Simulation summary

Compound & Space group & Method & Transparency bandwidth above the lowest plasmon energy [eV] & Hyperbolic bandwidth [eV] & C*_ab & Perceptual lightness L* & a* & Colour coordinate b* \\
\hline
cubic perovskite NbSrO3 & Pm-3m, no. 221 & DFT-r2SCAN & 0.52 & 0.00 & 86 & 67 & 47 & 71 \\
ReVFeSr3O9 & P-3m1, no. 164 & DFT-r2SCAN & 0.45 & 0.08 & 12 & 39 & -8 & -9 \\